Computed values

According to DFT-r2SCAN, the CuSe2/BAs(001) interface has an interface energy of 0.50 J/m².

According to DFT-r2SCAN, the Hf2Ga3/InGaP2(110) interface has an interface energy of 0.37 J/m².

At the DFT-r2SCAN level, the ZrB2/β-Ga2O3(001) interface shows an interface energy of 0.97 J/m².

According to DFT-r2SCAN, the BaSi/SiGe(110) interface has an interface energy of 0.410 J/m².

According to DFT-r2SCAN, the RuZn3/Ge(111) interface has an interface energy of 0.97 J/m².

According to DFT-r2SCAN, the Ta/SiGe(100) interface has an interface energy of 0.36 J/m².

According to DFT-r2SCAN, the Pd2Ga/SiGe(110) interface has an interface energy of 0.40 J/m².

According to DFT-r2SCAN, the NiAs2/c-BN(001) interface has an interface energy of 4.74 J/m².